Computed values

AgNa4I5 (R-3m, no. 166) by SevenNet-0 (machine-learned potential) → cell volume (hexagonal axes) 1004 Å³, number of atoms in the cell 30, volume per atom 33.46 Å³
Mo2TaTi (Fm-3m, no. 225) by MACE-MPA-0 (machine-learned potential) → unit cell volume (16 atoms) 264.2 Å³, volume per atom 16.52 Å³
KHCl2 (R-3m) by AM05 → volume of the unit cell (hexagonal axes, 12 atoms) 382.4 Å³
Bi3AuO6 (P2/m, no. 10) by SevenNet-l3i5+D3(BJ) (machine-learned potential) → cell volume V 153.3 Å³, number of atoms in the cell 10, volume per atom 15.33 Å³
Ga2InN3 (Cmc21, no. 36) by DFT-PBEsol → unit-cell volume 302.3 Å³, number of formula units Z 4
HgAgSbSeS2 (Cmc21, no. 36) by r²SCAN+rVV10 → cell volume V 595.0 Å³, number of formula units Z 4
magnesium germanium phosphide (P-4m2, no. 115) by DFT-r2SCAN → unit cell volume (4 atoms) 87.84 Å³, volume per atom 21.96 Å³
Ga6Sc2La (P6/mmm, no. 191) by DFT-r2SCAN → cell volume 184.5 Å³, number of formula units Z 1, volume per atom 20.50 Å³
W4TaC5 (Amm2, no. 38) by DFT-r2SCAN → volume of the unit cell (Z = 2) 212.2 Å³, volume per atom 10.61 Å³
ordered Ti0.5Zr0.5O2 (C2/m, no. 12) by rigid-ion Morse (force field) → unit cell volume (24 atoms) 325.1 Å³
Hf2CI2 (P-3m1, no. 164) by r²SCAN+rVV10 → unit cell volume (Z = 1) 111.2 Å³
BaGa2SiSe6 (P1) by HSEsol → unit cell volume 258.4 Å³, number of atoms in the cell 10, volume per atom 25.84 Å³
Os2Ge3 (P-4c2) by DFT-HSE06 → cell volume V (20 atoms) 306.4 Å³
magnesium boron nitride (P4/mmm, no. 123) by r²SCAN0 → volume of the conventional unit cell (7 atoms) 73.40 Å³
AlZrHf2N (Cmc21, no. 36) by MS-PBEl → unit cell volume 338.3 Å³, number of atoms in the cell 20
Pd3Sn (Pmmn) by PET-OMAD-S (machine-learned potential) → cell volume (8 atoms) 125.4 Å³, volume per atom 15.67 Å³
RuIrMn2Y2Ge4 (C222, no. 21) by DFT-PBEsol → unit cell volume 336.5 Å³, number of formula units Z 2
Sc2Zn2O5 (P21, no. 4) by DFT-r2SCAN → unit cell volume 849.6 Å³, number of formula units Z 8
ordered PbGe0.5Si2.5 (P3m1, no. 156) by DFT-HSE06 → conventional cell volume (8 atoms) 198.2 Å³, volume per atom 24.77 Å³
In2NiLu (Cmcm, no. 63) by PET-MAD-S 1.6 (machine-learned potential) → unit cell volume 313.0 Å³, number of atoms in the cell 16
Sr3InTi2O9 (P-3m1) by DFT-r2SCAN → unit cell volume (Z = 1) 192.4 Å³
Ni3S2 (R32) by PET-OMat (a learned potential that was trained on PBE), at its own relaxed structure and not DFT's → unit cell volume (hexagonal axes, Z = 3) 200.2 Å³
diopside (calcium magnesium metasilicate) (C2/c, no. 15) by vdW-DF2 → volume of the conventional unit cell 464.0 Å³, number of formula units Z 4
C28H24CoN18 (P-1, no. 2) by r²SCAN+rVV10 → volume of the unit cell 697.9 Å³, number of formula units Z 1
AlSrH5 (Pbcm, no. 57) by DFT-r2SCAN → volume of the unit cell 290.4 Å³, number of atoms in the cell 28
AlSc6BiN8 (Pmm2, no. 25) by MACE-MPA-0 (machine-learned potential) → volume of the unit cell 188.6 Å³, number of atoms in the cell 16
ReUB3 (P63/mmc, no. 194) by mBEEF → cell volume (Z = 2) 109.7 Å³
W2IrCo (Pmmm) by TM → unit cell volume 55.78 Å³, number of formula units Z 1
AlGa4PAs4 (R3m, no. 160) by PET-OMat-S+D3(BJ) (machine-learned potential) → volume of the unit cell (hexagonal axes, 30 atoms) 670.6 Å³
Bi2Mg2Ca (P-3m1, no. 164) by PBE0 → volume of the unit cell (Z = 1) 150.6 Å³, volume per atom 30.12 Å³
MoWSnS6 (Cm, no. 8) by HSE06+D3 → cell volume V 354.8 Å³, number of atoms in the cell 18
ordered ZnSe0.4Te0.6 (R3m, no. 160) by MACE-MPA-0 (machine-learned potential) → volume of the conventional unit cell (hexagonal axes) 822.3 Å³, number of atoms in the cell 30